With r2SCAN meta-GGA, we obtain for Ti6MoPd (space group I4/mmm) a permittivity at 633 nm (ε1) of 0.33 and a permittivity at 633 nm (ε2) of 24.

Calculations on CoNi4Al5 (space group P3m1) (-2.4% biaxial strain in the (0001) plane) with r2SCAN meta-GGA yield a magnetic moment of 0.20 μB per atom.

With r2SCAN meta-GGA, we obtain for Cd3NbAu4 (space group P4/mmm) a bulk modulus of 122 GPa.

Calculations on the TiPd4Ni3Ge4(001) surface (space group P-42m) (6.4 Å film) with GGA-PBEsol yield a mean distance to the nearest neighbour of 2.492 Å, a distance between the film's outermost nuclei of 4.005 Å and a shortest distance between two atoms of 2.409 Å.

Calculations on Cr3V(PO4)6 (space group P1) with HSE06 hybrid DFT yield a sizes of the largest moments within atomic spheres (Cr) of 1.71 μB.

With r2SCAN meta-GGA, we obtain for Au6Zn5Al (space group C2/m) an electrons per atom (filled shells, Au 5d) of 9.7, a band centre from the Fermi level (filled shells, Au 5d) of -5.36 eV, an electrons per atom (filled shells, Zn 3d) of 10, a band centre from the Fermi level (filled shells, Zn 3d) of -8.01 eV, an electrons per atom (filled shells, Al 3p) of 2.9 and a band centre from the Fermi level (filled shells, Al 3p) of -4.65 eV.

With r2SCAN meta-GGA, we obtain for RuPSe (space group P2_1/c) a strongest Raman line of 238 cm-1, a strongest Raman line percent of area of 30, a strongest Raman line efficiency of 22000 ×10⁻⁹ per cm per sr, a total Raman efficiency of 73000 ×10⁻⁹ per cm per sr and a mean electronic permittivity of 18.67.

With r2SCAN meta-GGA, we obtain for a random alloy of Gd0.25Y0.75VO4 (space group I41/amd) a mean sizes of spin moments in atomic spheres (Gd) of 6.87 μB.

With r2SCAN meta-GGA, we obtain for K2GeF6 (space group P63mc) a strongest Raman line of 611 cm-1, a strongest Raman line percent of area of 64, a strongest Raman line efficiency of 34 ×10⁻⁹ per cm per sr, a total Raman efficiency of 53 ×10⁻⁹ per cm per sr and a mean electronic permittivity of 1.99.

With HSE06 hybrid DFT, we obtain for vacancy-assisted diffusion of substitutional germanium on aluminum sites in corundum alumina (2- charge state) a migration barrier (within the (0 0 1) plane) of 2.35 eV and a top of the highest hop in which the guest moves of 2.35 eV.

Calculations on the La3InTe6(010) surface (space group Cmc2_1) (terminated by 2 Te, with Te beneath, from the bulk band edges) with r2SCAN+rVV10 yield a surface ionization energy of 5.51 eV.

With r2SCAN+rVV10, we obtain for Tl2CdBr3F (space group Immm) an electron mass (along a) of 0.28 m_e, an electron mass (along b) of 0.34 m_e and an electron mass (along c) of 22 m_e.